DFT results

K3AgMn2Br8 in #164 by r²SCAN+U+rVV10 -> Br 4p orbital occupancy per atom 5.7, centre of gravity of the occupied Br 4p states with respect to the top of the valence band -2.12 eV
GaIrS3 in P21/m, at 600 K by r²SCAN+rVV10 -> 50% thermal conductivity accumulation frequency at 100 nm grain size 70 1/cm, 90% thermal conductivity accumulation frequency at 100 nm grain size 135 1/cm
Fm-3m ThO2(110) on Fd-3m Ge(110), fit 2 by r²SCAN+rVV10 with HSE06 band edges -> valence band offset E_v(film) − E_v(substrate) -4.15 eV, conduction band offset E_c(film) − E_c(substrate) 1.21 eV
Zn3Al2S6 in R3 by DD-r²SCANH with spin-orbit coupling -> calculated band-gap energy 4.4 eV
Na2GeMoN4 in #82 by r²SCAN+D3(BJ)-ATM (remark: without LO-TO splitting) -> highest-frequency Γ mode without LO–TO splitting 978 1/cm
BaNd2In2O7 in #136 by r2SCAN meta-GGA -> Ba-projected mean phonon frequency 93 1/cm, Nd-projected mean phonon frequency 140 1/cm, In-projected mean phonon frequency 187 1/cm, O-projected mean phonon frequency 364 1/cm
LaRuZn4 in #51 by r2SCAN meta-GGA -> ω_p 3.67 eV, Fermi-surface rms average of v_F 4.62 ×10⁵ m/s, product of resistivity and mean free path 17.9 ×10⁻¹⁶ Ω m², smallest intraband plasma frequency 2.88 eV, largest principal value of ω_p 4.01 eV, ρ_0λ along the best axis 14.7 ×10⁻¹⁶ Ω m²
tetragonal AgAlS2(101) on an orthorhombic HfGeTe4(010) substrate by r²SCAN+rVV10 with HSE06 band edges -> valence band offset E_v(film) − E_v(substrate) -1.35 eV, conduction band offset E_c(film) − E_c(substrate) 1.19 eV
YbZn2As2 (0001) in #164, outermost layer Zn, subsurface As by r2SCAN meta-GGA -> work function 3.6 eV
KRaGdWO6 in #216 by r2SCAN meta-GGA -> W 5d orbital occupancy per atom 3.1, centre of gravity of the occupied W 5d states with respect to the top of the valence band -3.87 eV, O 2p orbital occupancy per atom 5.0, centre of gravity of the occupied O 2p states with respect to the top of the valence band -1.88 eV
ordered Mg0.5Cd0.5As2 in #7 by r2SCAN meta-GGA -> E_b (hydrogenic donor) 66.9 meV, orbit radius of a donor electron in the hydrogenic model 9.8 angstrom, ε_static (point-charge screening) 10.8
LaScAl2O6 in #123, shear strain of +1.5% between the [100] and [001] directions by SevenNet-0 (machine-learned potential) -> E_strain 0.729 meV/atom, σ_shear 1.496 GPa